{"formula": "Ta2MnFe", "sg": "Fm-3m", "case": "(110) surface, 6.4 Å film", "xc": "r²SCAN", "mean distance to the nearest neighbour [Å]": 2.607, "distance between the film's outermost nuclei [Å]": 4.373, "shortest distance between two atoms [Å]": 2.536}
{"formula": "rhombohedral Zr5Se8", "sg": "R-3m", "case": "on the lattice of Zr5S8", "xc": "r²SCAN", "mean distance to the nearest neighbour [Å]": 2.607, "mean distance from the Se site to its first shell of neighbours [Å]": 2.642}
{"formula": "tetragonal Ag3AlS4", "sg": "I-42m", "case": "on the lattice of Cu3AlS4", "xc": "r²SCAN", "mean distance to the nearest neighbour [Å]": 2.199, "mean distance from the Ag site to its 4 nearest neighbours [Å]": 2.312}
{"formula": "orthorhombic Ba3CaSe4", "sg": "Cmmm", "case": "on the lattice of Ba3CaTe4", "xc": "r²SCAN", "mean distance to the nearest neighbour [Å]": 3.404, "mean distance from the Se site to its 6 nearest neighbours [Å]": 3.454}
{"formula": "orthorhombic Ba2IrO3", "sg": "Immm", "case": "(010) slab, 6.0 Å film", "xc": "r²SCAN", "mean distance to the nearest neighbour [Å]": 2.173, "distance between the film's outermost nuclei [Å]": 4.101, "shortest distance between two atoms [Å]": 1.942}
{"formula": "arsenopyrite-type FeAsTe", "case": "(010) slab, 6.0 Å film", "xc": "HSE06", "mean distance to the nearest neighbour [Å]": 2.387, "distance between the film's outermost nuclei [Å]": 4.896, "shortest distance between two atoms [Å]": 2.288}
{"formula": "Au7Cu2In2", "sg": "Immm", "case": "on the lattice of Au7Ag2In2", "xc": "r²SCAN", "mean distance to the nearest neighbour [Å]": 2.804, "mean distance from the Cu site to its 12 nearest neighbours [Å]": 2.926}
{"formula": "hexagonal ScPd2Ga", "sg": "P6_3/mmc", "case": "(11-20) slab, 10.6 Å film", "xc": "r²SCAN", "mean distance to the nearest neighbour [Å]": 2.604, "distance between the film's outermost nuclei [Å]": 8.488, "shortest distance between two atoms [Å]": 2.536}
{"formula": "monoclinic V5Pd", "sg": "C2/m", "case": "(100) slab, 8.9 Å film", "xc": "r²SCAN", "mean distance to the nearest neighbour [Å]": 2.431, "distance between the film's outermost nuclei [Å]": 7.426, "shortest distance between two atoms [Å]": 2.188}
{"formula": "tetragonal BiTeO", "sg": "I4/mmm", "case": "on the lattice of BiSeO", "xc": "r²SCAN", "mean distance to the nearest neighbour [Å]": 2.425, "mean distance from the Te site to its first shell of neighbours [Å]": 2.611}
{"formula": "monoclinic Cu4Zn2SiGeS8", "sg": "C2", "case": "+3% uniaxial strain along [010], other dimensions held", "xc": "HSE06", "mean distance to the nearest neighbour [Å]": 2.255, "shortest distance from S to its first shell of neighbours [Å]": 2.158, "longest distance from S to its first shell of neighbours [Å]": 2.396}